Calculated properties

1. IrRh2Pt (R-3m), (11-20) surface, 6.8 Å film: HSE06 computed band gap Eg 0.00 eV
2. Dy2Ni2Al (Immm, orthorhombic): r2SCAN Dy 5d PDOS per atom integrated over occupied states 2.2, normalized first moment of the occupied Dy 5d projected density of states about EF -2.27 eV, Ni 3d PDOS per atom integrated over occupied states 8.9, normalized first moment of the occupied Ni 3d projected density of states about EF -2.03 eV, Al 3p PDOS per atom integrated over occupied states 2.5, normalized first moment of the occupied Al 3p projected density of states about EF -2.54 eV
3. ZrRu6Al5 (Immm, orthorhombic): r2SCAN g(EF) 0.79 per eV per atom
4. LaNiN (P4_2/mmc, tetragonal): r2SCAN magnetization M 0.00 μB/atom
5. columbite-type MgV2O6(110) slab, terminated by O over O and V, from the bulk band edges: r2SCAN surface electron affinity χ 6.16 eV
6. SrCaNBr (R-3m, rhombohedral): PET-OMAD-S+D3(BJ) (machine-learned potential) frequency of the lowest Γ-point optical mode (negative values denote imaginary frequencies) 58.30 cm⁻¹
7. hexagonal ZrO, +0.5% biaxial strain parallel to (0001): MGGAC computed band gap Eg 0.00 eV
8. Cs2MgH4 (I4/mmm): r2SCAN εs 9.2
9. Co3O2F4 (P2_1/c, monoclinic): HSE06 computed min. direct gap 2.51 eV
10. Ti2Ta5 (I4/mmm, tetragonal), under biaxial strain of -3.6% in the (100) plane, other dimensions fixed: r2SCAN electronic density of states near the Fermi level (within about 0.2 eV) 1.485 states/eV per atom, E_strained − E_unstrained 56.91 meV atom⁻¹, average in-plane stress (σxx + σyy)/2 (tensile > 0) -15.17 GPa
11. PtSiS (P2_13, cubic): HSE06 cell volume per atom 16.1 A^3/atom
12. amorphous Si0.56Al0.44O1.55N0.15: r²SCAN+rVV10 (remark: a learned potential made the glass) ⟨Z*⟩ of Al 2.74 e, ⟨Z*⟩ of N -2.01 e, ⟨Z*⟩ of O -1.73 e, ⟨Z*⟩ of Si 3.15 e
13. MgSe (P4_2/mnm, tetragonal), under biaxial strain of +1.6% in the (100) plane, other dimensions fixed: PBEsol+D4 frequency of the lowest Γ-point optical mode (negative values denote imaginary frequencies) 27.65 cm⁻¹, mean high-frequency relative permittivity 4.568, static refractive index n(0) averaged over directions 2.137 [measured: unstrained MgSe (rock salt, Fm-3m): refractive index 2.44 (at 589 nm); unstrained MgSe (rock-salt, Fm-3m): electronic permittivity 5.95]
14. AlBr3·6H2O (R-3c, rhombohedral): r²SCAN+rVV10 shifted to the HSE06 gap ordinary-ray index of refraction at a wavelength of 589 nm 1.66, refractive index at 589 nm for light polarized along c 1.59 [measured: refractive index 1.605 (at 589 nm, in the basal plane), refractive index 1.555 (at 589 nm, along c)]
15. rutile (TiO2), nearest-neighbor F(O)–Nb(Ti) pair: HSE06 (remark: sensitive to the host's soft mode; shallow levels aren't counted) highest stable charge state 2 e, lowest stable q 0 e
16. Rb2Cu2TiS4 (P4_2/mcm, tetragonal): vdW-DF-cx computed min. direct gap 1.87 eV